Computed values

HSE06 hybrid DFT gives Ag on Zn's site next to a vacancy of Zn in wurtzite ZnO (P63mc) an association energy for Fermi energy at the valence band edge (energy released on pairing) of 0.24 eV, an association energy for Fermi energy at mid-gap (energy released on pairing) of 0.43 eV, an association energy for Fermi energy at the conduction band edge (energy released on pairing) of -0.66 eV and an association energy for neutral defects (energy released on pairing) of 0.65 eV.

PBE0 predicts that Ga on Zr's site next to Si on Zr's site in monoclinic ZrO2 (P21/c) (remark: a level of Ga_Zr–Si_Zr may be missing) has an association energy for (Ga_Zr-Si_Zr)[0] formed from Ga_Zr[0] + Si_Zr[0] (energy released on pairing) of 0.95 eV and an association energy for (Ga_Zr-Si_Zr)[1−] formed from Ga_Zr[1−] + Si_Zr[0] (energy released on pairing) of 0.72 eV.

PBE0 gives a complex of Sr incorporated on the Hf sublattice and La incorporated on the Hf sublattice in ordered Hf₀.₅Zr₀.₅O₂ (Pc) (an ordered alloy) (remark: the host may rearrange around La_Hf–Sr_Hf(+2); the host may rearrange around La_Hf(+1); the host may rearrange around Sr_Hf(+1)) an association energy for (La_Hf-Sr_Hf)[2+] formed from La_Hf[1+] + Sr_Hf[1+] (energy released on pairing) of 0.04 eV.

PBE0 predicts that a complex of interstitial F and Sn incorporated on the Hf sublattice in monoclinic HfO₂ (remark: Sn_Hf–F_i can rearrange into a lower defect; the host may rearrange around F_i(0); F_i can rearrange into a lower defect) has an association energy for (Sn_Hf-Fᵢ)[0] formed from Sn_Hf[0] + Fᵢ[0] (energy released on pairing) of -0.03 eV.

PBE0 predicts that Li on Ga's site next to Li on Ga's site in beta-Ga2O3 (C2/m) (remark: Li_Ga–Li_Ga(-4) may not be converged) has an association energy for (Li_Ga-Li_Ga)[4−] formed from Li_Ga[2−] + Li_Ga[2−] (energy released on pairing) of -1.50 eV.

HSE06 hybrid DFT predicts that Ga on Si's site next to Ge on Si's site in α-quartz SiO2 (P3221) has an association energy for neutral defects (energy released on pairing) of 0.05 eV.

HSE06 hybrid DFT predicts that a complex of Si incorporated on the Ga sublattice and antisite Ga on the Zn sublattice in InGaZnO₄ (P2/m) (an ordered alloy) has an association energy for Fermi energy at the valence band edge (energy released on pairing) of -0.26 eV, an association energy for Fermi energy at mid-gap (energy released on pairing) of -0.26 eV, an association energy for Fermi energy at the conduction band edge (energy released on pairing) of -0.26 eV and an association energy for neutral defects (energy released on pairing) of -0.26 eV.

HSE06 hybrid DFT predicts that a complex of a substitutional S impurity and a substitutional Al impurity in Ge has an association energy for (Al_Ge-S_Ge)[1+] formed from Al_Ge[1−] + S_Ge[2+] (energy released on pairing) of 1.17 eV, an association energy for (Al_Ge-S_Ge)[0] formed from Al_Ge[1−] + S_Ge[1+] (energy released on pairing) of 0.93 eV and an association energy for (Al_Ge-S_Ge)[1−] formed from Al_Ge[1−] + S_Ge[0] (energy released on pairing) of 0.77 eV.

r2SCAN meta-GGA gives Ge on Y's site next to a vacancy of O in cubic Y2O3 (Ia-3) (remark: some electrons of Ge_Y(-3) may be the host's own) an association energy for (Ge_Y-v_O)[3−] formed from Ge_Y[3−] + v_O[0] (energy released on pairing) of 2.00 eV.

r2SCAN meta-GGA gives Si on Ge's site next to a vacancy of O in rutile GeO2 (P42/mnm) an association energy for (Si_Ge-v_O)[2+] formed from Si_Ge[0] + v_O[2+] (energy released on pairing) of 0.25 eV and an association energy for (Si_Ge-v_O)[0] formed from Si_Ge[0] + v_O[0] (energy released on pairing) of 0.11 eV.

PBE0 gives a complex of N incorporated on the O sublattice and Li incorporated on the Mg sublattice in MgO an association energy for (Li_Mg-N_O)[3+] formed from Li_Mg[0] + N_O[3+] (energy released on pairing) of 3.59 eV, an association energy for (Li_Mg-N_O)[0] formed from Li_Mg[1−] + N_O[1+] (energy released on pairing) of 0.80 eV, an association energy for (Li_Mg-N_O)[1−] formed from Li_Mg[1−] + N_O[0] (energy released on pairing) of 0.16 eV and an association energy for (Li_Mg-N_O)[2−] formed from Li_Mg[1−] + N_O[1−] (energy released on pairing) of -0.78 eV.

HSE06 hybrid DFT gives a complex of Mg incorporated on the Ga sublattice and Be incorporated on the Ga sublattice in GaN an association energy for Fermi energy at mid-gap (energy released on pairing) of -0.45 eV, an association energy for Fermi energy at the conduction band edge (energy released on pairing) of -0.45 eV and an association energy for neutral defects (energy released on pairing) of 0.25 eV.

HSE06 hybrid DFT predicts that a complex of a Zn monovacancy and Ag incorporated on the Zn sublattice in zinc blende ZnS (remark: Ag_Zn–v_Zn(+1) can rearrange into a lower defect; the host may rearrange around Ag_Zn–v_Zn(+1); Ag_Zn–v_Zn can rearrange into a lower defect; the host may rearrange around v_Zn(+1)) has an association energy for (Ag_Zn-v_Zn)[1+] formed from Ag_Zn[0] + v_Zn[1+] (energy released on pairing) of 0.53 eV.

r2SCAN meta-GGA predicts that a complex of a Si interstitial and a substitutional Bi impurity in Si has an association energy for (Bi_Si-Siᵢ)[3+] formed from Bi_Si[1+] + Siᵢ[2+] (energy released on pairing) of -0.64 eV, an association energy for (Bi_Si-Siᵢ)[1+] formed from Bi_Si[1+] + Siᵢ[0] (energy released on pairing) of -0.02 eV and an association energy for (Bi_Si-Siᵢ)[0] formed from Bi_Si[1+] + Siᵢ[1−] (energy released on pairing) of 0.33 eV.

HSE06 hybrid DFT predicts that Zr on Al's site next to interstitial N in wurtzite AlN (P63mc) has an association energy for Fermi energy at the valence band edge (energy released on pairing) of -1.20 eV, an association energy for Fermi energy at mid-gap (energy released on pairing) of 1.72 eV, an association energy for Fermi energy at the conduction band edge (energy released on pairing) of 1.66 eV and an association energy for neutral defects (energy released on pairing) of 3.60 eV.

r2SCAN meta-GGA predicts that a complex of Ge incorporated on the Si sublattice and C incorporated on the N sublattice in β-Si₃N₄ has an association energy for (C_N-Ge_Si)[1+] formed from C_N[1+] + Ge_Si[0] (energy released on pairing) of 0.30 eV, an association energy for (C_N-Ge_Si)[0] formed from C_N[0] + Ge_Si[0] (energy released on pairing) of 0.23 eV and an association energy for (C_N-Ge_Si)[1−] formed from C_N[1−] + Ge_Si[0] (energy released on pairing) of 0.24 eV.

HSE06 hybrid DFT predicts that Zr on In's site next to a vacancy of O in bixbyite In2O3 (Ia-3) has an association energy for (Zr_In-v_O)[3+] formed from Zr_In[1+] + v_O[2+] (energy released on pairing) of -1.00 eV, an association energy for (Zr_In-v_O)[2+] formed from Zr_In[1+] + v_O[1+] (energy released on pairing) of -0.80 eV and an association energy for (Zr_In-v_O)[1+] formed from Zr_In[1+] + v_O[1+] + e⁻ (energy released on pairing) of -0.57 eV.

r2SCAN meta-GGA gives a tungsten–selenium divacancy in 2H-WSe₂ (remark: v_Se–v_W(-3) may not be converged) an association energy for (v_Se-v_W)[3−] formed from v_Se[1−] + v_W[2−] (energy released on pairing) of 1.41 eV.

r2SCAN meta-GGA gives B on C's site next to vanadium (V, which isn't a vacancy) on Si's site in 4H-SiC (P63mc) an association energy for (B_C-V_Si)[0] formed from B_C[1−] + V_Si[1+] (energy released on pairing) of 0.92 eV, an association energy for (B_C-V_Si)[1−] formed from B_C[1−] + V_Si[0] (energy released on pairing) of 0.00 eV and an association energy for (B_C-V_Si)[2−] formed from B_C[1−] + V_Si[1−] (energy released on pairing) of -0.84 eV.

PBE0 predicts that a complex of interstitial H and a F monovacancy in fluorite CaF₂ (remark: the atom fills the vacancy) has an association energy for (v_F-Hᵢ)[0] formed from v_F[1+] + Hᵢ[1−] (energy released on pairing) of 2.29 eV.

HSE06 hybrid DFT predicts that a complex of a Cd monovacancy and In incorporated on the Cd sublattice in CdTe has an association energy for (In_Cd-v_Cd)[1+] formed from In_Cd[1+] + v_Cd[0] (energy released on pairing) of 0.21 eV and an association energy for (In_Cd-v_Cd)[1−] formed from In_Cd[1+] + v_Cd[2−] (energy released on pairing) of 0.65 eV.

HSE06 hybrid DFT predicts that N on P's site next to S on P's site in zinc-blende InP (F-43m) has an association energy for (N_P-S_P)[1+] formed from N_P[0] + S_P[1+] (energy released on pairing) of 0.02 eV.

HSE06 hybrid DFT predicts that a complex of a La monovacancy and Sr incorporated on the La sublattice in rhombohedral perovskite LaAlO₃ (remark: Sr_La–v_La(-2) has rearranged away from the named sites; the host may rearrange around Sr_La–v_La(-2)) has an association energy for (Sr_La-v_La)[2−] formed from Sr_La[1−] + v_La[1−] (energy released on pairing) of 0.05 eV.

r2SCAN meta-GGA gives Sn on Ge's site next to interstitial H in zinc-blende SiGe (F-43m) (an ordered alloy) (remark: Sn_Ge(0) can rearrange into a lower defect) an association energy for (Sn_Ge-Hᵢ)[1−] formed from Sn_Ge[0] + Hᵢ[1−] (energy released on pairing) of 0.10 eV.

r2SCAN meta-GGA predicts that a complex of Y incorporated on the Al sublattice and C incorporated on the Al sublattice in sapphire (Al₂O₃) has an association energy for (C_Al-Y_Al)[2+] formed from C_Al[2+] + Y_Al[0] (energy released on pairing) of 0.73 eV, an association energy for (C_Al-Y_Al)[1+] formed from C_Al[1+] + Y_Al[0] (energy released on pairing) of 0.51 eV, an association energy for (C_Al-Y_Al)[0] formed from C_Al[0] + Y_Al[0] (energy released on pairing) of 0.53 eV and an association energy for (C_Al-Y_Al)[1−] formed from C_Al[1−] + Y_Al[0] (energy released on pairing) of 0.71 eV.

HSE06 hybrid DFT predicts that a complex of a B monovacancy and antisite N on the B sublattice in hexagonal BN (remark: v_B can rearrange into a lower defect) has an association energy for Fermi energy at mid-gap (energy released on pairing) of 1.89 eV and an association energy for neutral defects (energy released on pairing) of 3.06 eV.

r2SCAN meta-GGA predicts that Mg on Sc's site next to N on O's site in cubic Sc2O3 (Ia-3) has an association energy for (Mg_Sc-N_O)[3+] formed from Mg_Sc[1−] + N_O[4+] (energy released on pairing) of 1.55 eV, an association energy for (Mg_Sc-N_O)[2+] formed from Mg_Sc[1−] + N_O[3+] (energy released on pairing) of 1.74 eV, an association energy for (Mg_Sc-N_O)[1+] formed from Mg_Sc[1−] + N_O[2+] (energy released on pairing) of 0.79 eV, an association energy for (Mg_Sc-N_O)[0] formed from Mg_Sc[1−] + N_O[1+] (energy released on pairing) of 0.46 eV, an association energy for (Mg_Sc-N_O)[1−] formed from Mg_Sc[1−] + N_O[0] (energy released on pairing) of 0.05 eV and an association energy for (Mg_Sc-N_O)[2−] formed from Mg_Sc[1−] + N_O[1−] (energy released on pairing) of -0.56 eV.

HSE06 hybrid DFT gives a complex of Si incorporated on the As sublattice and C incorporated on the As sublattice in GaAs an association energy for (C_As-Si_As)[2−] formed from C_As[1−] + Si_As[1−] (energy released on pairing) of -0.28 eV.

PBE0 gives a complex of Ge incorporated on the La sublattice and F incorporated on the O sublattice in hexagonal La₂O₃ (P-3m1) (remark: the host may rearrange around F_O–Ge_La(-2)) an association energy for (F_O-Ge_La)[2−] formed from F_O[1+] + Ge_La[3−] (energy released on pairing) of 0.60 eV.

r2SCAN meta-GGA gives a complex of a Ti monovacancy and Nb incorporated on the Ti sublattice in anatase TiO₂ (remark: the host may rearrange around Nb_Ti–v_Ti(+1); the host may rearrange around v_Ti(0)) an association energy for (Nb_Ti-v_Ti)[1+] formed from Nb_Ti[1+] + v_Ti[0] (energy released on pairing) of 0.36 eV.

PBE0 gives a complex of Y incorporated on the Zr sublattice and La incorporated on the Zr sublattice in ZrSiO₄ (I4₁/amd) an association energy for (La_Zr-Y_Zr)[0] formed from La_Zr[0] + Y_Zr[0] (energy released on pairing) of 0.21 eV, an association energy for (La_Zr-Y_Zr)[1−] formed from La_Zr[0] + Y_Zr[1−] (energy released on pairing) of 0.03 eV and an association energy for (La_Zr-Y_Zr)[2−] formed from La_Zr[1−] + Y_Zr[1−] (energy released on pairing) of -0.29 eV.